Simulation summary

cubic Cs₄IF₃ in Pm3̄m, cubic was studied in PET-OMAD-S (machine-learned potential), where its volume of the unit cell (Z = 1) equals 304.0 Å³. PtZnSe2 in C2/m was studied in PET-MAD-S 1.6 (machine-learned potential), where its volume of the unit cell equals 164.7 Å³ and its number of atoms in the cell equals 8.